Simulation summary

With PET-MAD-S 1.6 (machine-learned potential), we obtain for L12 Cu3Pd a ΔE (vs. I4/mmm phase) of -7.36 meV/atom.